DFT results

* ZrNiCuIn intermetallic in F-43m, #216: rSCAN density of states within about 0.2 eV of the Fermi level 0.406 states/eV per atom, mean Fermi velocity 4.109 10⁵ m/s
* Sb(0001)/PbF₂(110) interface: r²SCAN+rVV10 with HSE06 band edges electron barrier 2.63 eV
* hafnium palladium gallium antimonide (Hf₂Pd₂GaSb) in I-42d, #122, for T = 300 K: r2SCAN cubic forces at classical thermal displacements percent of harmonic 14, four phonon percent of heat carrying phonons scattering 3, tunnelling percent of conductivity 2
* TcCuO₄Br in P-1, #2: r2SCAN formation energy -1.11 eV per atom
* CuAu₁₄Al intermetallic in Amm2, #38: r2SCAN resistivity times mean free path along worst axis 12.3 ×10⁻¹⁶ Ω m²
* C₁₀H₈AgClN₂ in C2/c, #15: r²SCAN+rVV10 energy above hull 236 meV/atom, cohesive energy 5.03 eV/atom, density 2.23 g/cm³
* KCl2 in C2/m: r2SCAN mean electronic relative permittivity 2.823, long-wavelength refractive index (mean over directions) 1.680
* Cu₂SiS₄ in I-42m, #121: MACE-MPA-0 (machine-learned potential) (remark: doubtful: it relaxed to a cell whose proportions differ from the given one's by over 8%) elastic constant C44 26.99 GPa, Poisson's ratio (Hill average) 0.304, longitudinal speed of sound in a polycrystal 4.317 km/s, transverse speed of sound in a polycrystal 2.290 km/s, elastic Debye temperature 282.2 K
* TiSi₂(001) (Cmcm) on a hexagonal MoS₂(0001) substrate: r²SCAN+rVV10 shortest distance across 2.56 Å, interface dipole -0.153 eV
* Ba2SrCu2HgO6 in P4/mmm: r2SCAN magnetic moment 0.00 μB per atom
* AlHf₄C₂Te in P-6m2, #187, (11-20) facet, 6.7 Å thick: PBEsol density of states within about 0.2 eV of the Fermi level 0.605 states/eV per atom
* La₆BO₆N₃ in Cmcm, #63: r²SCAN + spin-orbit coupling (remark: The undoped crystal's own electrons and holes change the coefficient by 10 μV/K or more up to 10¹⁸ per cm³ at 900 K, and the second set's often at heavier doping and lower temperature too. Those values hang on the gap, and on giving electrons and holes the same relaxation time. r2SCAN usually makes a gap too narrow. HSE06 gives these bands a gap of 2.02 eV) undoped conductivity over relaxation time (900 K) 0.0019 ×10¹⁸ per Ω m s
* magnesium hafnium oxide (MgHf₂O₅) in Cmcm, #63, substitutional F impurity at the O site, 8f site at (0, 0.05, 0.11): r²SCAN with HSE06 band edges unpaired electrons (charge +1) 0.00, unpaired electrons (charge 0) 1, unpaired electrons (charge -1) 0.00
* CrZnP₂O₇ in P-1, #2: Boltzmann equation in r²SCAN+U share of the lattice thermal conductivity that is tunnelling between modes at 300 K by the Boltzmann equation in r2SCAN+U 19.00 %, mean width of the phonons, as a share of their frequency, at 300 K by the Boltzmann equation in r2SCAN+U 2.70 %
* Al₂CTe in I-42d, #122, for T = 600 K: r2SCAN lattice thermal conductivity 9.4 W/(m K), isotopically pure lattice thermal conductivity 9.7 W/(m K), lattice thermal conductivity in 100 nm grains 5.3 W/(m K), lattice thermal diffusivity 4.6 mm²/s, isochoric heat capacity 2.07 MJ/(m³ K), heat capacity weighted anharmonic linewidth percent of frequency 1.2
* Nb8Al in Fmmm: PBEsol lowest optical phonon at the zone centre (negative if imaginary) 99.51 cm⁻¹
* Ca₂Cu intermetallic in Pnma, #62: r2SCAN field gradient Vzz (Cu) -1.76 ×10²¹ V/m², field gradient's asymmetry (Cu) 0.09, quadrupole coupling size (Cu) 9.35 MHz, highest NQR line (Cu) 4.68 MHz
* LaIr intermetallic in I4₁md, #109: r2SCAN volume 25.3 Å³ per atom
* copper scandium sulfide (CuSc₅S₈) in F-43m, #216, hole transport: r²SCAN + spin-orbit coupling (remark: The undoped crystal's own electrons and holes change the coefficient by 10 μV/K or more up to 10¹⁸ per cm³ at 900 K, and the second set's often at heavier doping and lower temperature too. Those values hang on the gap, and on giving electrons and holes the same relaxation time. r2SCAN usually makes a gap too narrow. HSE06 gives these bands a gap of 2.09 eV) highest power factor over relaxation time (300 K) 16 ×10¹⁰ W/(m K² s), highest power factor over relaxation time (600 K) 25 ×10¹⁰ W/(m K² s), highest power factor over relaxation time (900 K) 25 ×10¹⁰ W/(m K² s)
* AgZn3InS5 in P1: r2SCAN shear modulus 25.7 GPa, Young's modulus 68.7 GPa, Poisson ratio 0.34, density 4.48 g/cm³, hydrostatic bulk modulus 69.7 GPa, universal anisotropy index 0.23
* indium aluminum arsenide (In₂AlAs₃) in I-4m2, #119, Al vacancy, at the allowed chemical potentials that minimize its formation energy: r²SCAN+rVV10 with HSE06 band edges formation energy with Fermi level at valence band top (charge +1) 1.91 eV, formation energy with Fermi level at valence band top (charge 0) 2.81 eV, formation energy with Fermi level at valence band top (charge -1) 3.37 eV, formation energy with Fermi level at valence band top (charge -2) 3.88 eV, formation energy with Fermi level at valence band top (charge -3) 4.65 eV
* HgCu₂SiSe₄ in I-42m, #121, electrons as charge carriers: r²SCAN + spin-orbit coupling (remark: The undoped crystal's own electrons and holes change the coefficient by 10 μV/K or more up to 10¹⁸ per cm³ at 600 K and up to 10¹⁹ at 900 K, and the second set's often at heavier doping and lower temperature too. Those values hang on the gap, and on giving electrons and holes the same relaxation time. r2SCAN usually makes a gap too narrow. HSE06 gives these bands a gap of 0.88 eV) Seebeck coefficient at 300 K (doping 1e+18 per cm³) -159 μV/K, Seebeck coefficient at 300 K (doping 1e+19 per cm³) -60 μV/K, Seebeck coefficient at 300 K (doping 1e+20 per cm³) -54 μV/K
* Ag₃InGa₃ intermetallic in P6₃/mmc, #194: r2SCAN field gradient Vzz (Ag) 1.21 ×10²¹ V/m², field gradient's asymmetry (Ag) 0.92, field gradient Vzz (In) -8.12 ×10²¹ V/m², field gradient's asymmetry (In) 0.00, quadrupole coupling size (In) 152 MHz, highest NQR line (In) 25.3 MHz
* barium iron titanium oxide (Ba₃Fe₂TiO₉) in P-3m1, #164: r2SCAN mean spins with what they induce (Fe) 3.99 μB
* Hf4VFe5 in P4/mmm: r2SCAN mean Bader charge (Hf) 1.27 e, mean Bader charge (V) 0.77 e, mean Bader charge (Fe) -1.17 e
* Bi2O2S in P-3m1: HSE06 calculated band gap 2.39 eV
* FeNiSn4 in P4/mcc: r²SCAN + spin-orbit coupling orbital moments (spins along c, Fe) 0.068 μB, orbital moments (spins along c, Ni) -0.005 μB, orbital moments (spins along a, Ni) -0.002 μB
* WNb₂Te₃S₆ in Pmc2₁, #26: vdW-DF3-opt2 volume 22.5 Å³ per atom
* francium potassium molybdenum fluoride (Fr₂KMo₃F₁₂) in R-3m, #166: r²SCAN+U nearest neighbours (Mo–F) 2.03 Å, nearest neighbours (K–F) 2.69 Å, nearest neighbours (Fr–F) 3.02 Å
* tin silicide (SnSi₃) in Pmma, #51: GFN1-xTB (tight binding) volume 24.3 Å³ per atom
* praseodymium yttrium sulfide (PrY₃S₆) in P2₁/m, #11, (100) facet, terminated by S over Y and, on the other side, terminated by S over Y and S: r2SCAN mean surface energy 0.82 J/m², mean tensile surface stress averaged over directions 0.1 N/m
* La3Pd7Ag2 in R-3m: r2SCAN field gradient Vzz (Ag) -12.0 ×10²¹ V/m², field gradient's asymmetry (Ag) 0.00